DFT results

Crystal	Space group	Case	Method	Remark	Result	experiment
trigonal SrMnIrO6	#149	600 K	r2SCAN+U	-	phononic part of the thermal conductivity 3.4 W/(m K); isotopically pure lattice thermal conductivity 3.4 W/(m K); phonon thermal conductivity for a grain size of 100 nm 2.8 W/(m K); lattice thermal diffusivity 1.2 mm²/s; volumetric specific heat at constant volume 2.86 MJ/(m³ K); mode-heat-capacity-weighted average anharmonic linewidth as a percentage of frequency 2.4	-
orthorhombic V4CN3	#25	fixed Ta4CN3 cell	PBEsol+DMFT	-	maximum dynamically screened moment of a d shell in the paramagnetic state 0.292 μB; maximum short-time (τ = 0) d-shell moment 1.762 μB; quasi-particle mass in units of the bare band mass 1.399	-
pyrite FeS2	Pa-3	-	PBE+D3	-	modulus of elasticity in shear (isotropic) 148 GPa; isotropic Young's modulus 345 GPa; isotropic Poisson's ratio 0.164; single-crystal elastic constant C11 437 GPa; single-crystal elastic constant C12 38.4 GPa; single-crystal elastic constant C13 38.4 GPa	shear modulus = 132.5 GPa (pyrite, isotropic polycrystalline average), Young's modulus = 286.8 GPa (pyrite, 298 K, average value), Poisson's ratio = 0.15 (pyrite, isotropic polycrystalline average), C11 = 361 GPa (pyrite, single crystal, 298 K), C12 = 31 GPa (single crystal, ultrasonic)
Nb1−xAux (x = 0.75)	#229	randomly substituted solid solution	r2SCAN	The cell didn't keep the structure that is given, since it was strained by 20%, so its values are those of a distorted form	formation energy -0.04 eV/atom	-
orthorhombic Al2GeO4F2	#62	300 K	r2SCAN	-	lattice contribution to the thermal conductivity along a within one grain of size 100 nm 11 W/(m K); lattice thermal conductivity along the b axis within a single 100 nm grain 11 W/(m K); lattice contribution to the thermal conductivity along c within one grain of size 100 nm 12 W/(m K)	-
CePuI4	Imma	-	r2SCAN+U	-	saturation magnetic polarisation Js 0.36 T; spin polarization at the Fermi level 100 %	-
CsNaMgTe2	C2/m	-	r2SCAN+rVV10	-	magnitude of the Na quadrupole coupling constant 0.552 MHz; highest-frequency Na NQR line 0.284 MHz; Mg-site Vzz 0.42 ×10²¹ V/m²; EFG asymmetry parameter η at the Mg site 0.16; magnitude of the Mg quadrupole coupling constant 2.01 MHz; highest-frequency Mg NQR line 0.600 MHz	-
orthorhombic HfGeSi	#63	-	G0W0@r2SCAN	-	excited-electron lifetime at 2 eV from one-shot GW 15.9 fs; electron IMFP at 2 eV (G0W0) 9.6 nm; electron IMFP at 5 eV (G0W0) 1.5 nm; τh at 2 eV (G₀W₀) 19.0 fs; inelastic scattering length of holes at 2 eV in the G0W0 approximation 11.1 nm	-
orthorhombic SrMg2Pd	#63	-	r2SCAN	-	lightness in the CIE L*a*b* color space 85; a* value -1; CIE b* 13; metric chroma C*ab 13	-
tetragonal CdBe4Te5	#115	-	r2SCAN+rVV10	-	V/N 24.7 Å³/atom	-
Heusler Rh2MnSn(111) surface	-	outermost layer Rh, subsurface Sn and, on the other side, outermost layer Mn, subsurface Rh	r2SCAN	-	average surface energy 1.87 J m⁻²; average isotropic surface stress (positive = tensile) 1.2 N/m	-
trigonal RbPbMn2I8	#147	-	r2SCAN+U+rVV10	-	centre of gravity of the occupied Mn 3d states with respect to the Fermi energy -3.74 eV; number of electrons in occupied 5p states per I atom 5.4; centre of gravity of the occupied I 5p states with respect to the Fermi energy -1.55 eV	-
monoclinic La4Ir2Sn3Ge2	#12	-	r2SCAN	-	elastic stiffness C46 10.2 GPa	-
monoclinic LiIn2S3I	#8	-	r2SCAN+rVV10 shifted to the HSE06 gap	-	index of refraction for b-polarized light (589 nm) 2.35; n (λ = 589 nm, E nearly ⊥ bc) 2.37; index of refraction at 589 nm for light polarized 4° from the c-axis 2.40	-
tetragonal RbFeIrAs2	#119	-	HSE06	-	calculated energy band gap 0.00 eV	-
cubic Ba3GeN	#221	-	PET-OMAD-S (machine-learned potential)	-	min. optical phonon freq. at Γ (imag. as negative) -109.1 cm⁻¹	-
tetragonal La2ScPd4Sb3	#115	-	HSE06	-	calculated energy band gap 0.00 eV	-
orthorhombic NaNi3O5	#62	-	r2SCAN	-	ρ 5.22 g/cm^3; energy relative to the most stable decomposition products 38 meV atom⁻¹; energy of cohesion 4.46 eV/atom	-
orthorhombic Cs2CdHfS4	#70	-	r2SCAN+rVV10	-	hole effective mass along the a axis 1.7 m_0; hole effective mass along the b axis 4.7 m_0; effective mass of holes in the c direction 21 m_0	-
tetragonal AlVPd2	#123	-	PBEsol	-	Debye temperature from elastic constants 422.3 K	-
tetragonal MnNi14Al	#123	-	r2SCAN	-	Bader volume averaged over Mn sites 9.9 Å3; Bader volume averaged over Ni sites 11.3 Å3; Bader volume averaged over Al sites 5.0 Å3	-
cubic MgNbFe4	#216	-	r2SCAN	-	Nb 4d partial density of states at the Fermi level per eV per Nb atom 0.37; Fe 3d partial density of states at the Fermi level per eV per Fe atom 0.27	-
Y2GaAlN4	C2/m	-	r2SCAN	doubtful	CBM effective mass 0.39 m_0	-
monoclinic C8H4N2O2	#14	-	r2SCAN+rVV10	-	me* along b 6.1 m_0; effective electron mass at 6° to the a* axis 11 m_0; electron effective mass at 6° from the c axis 33 m_0	-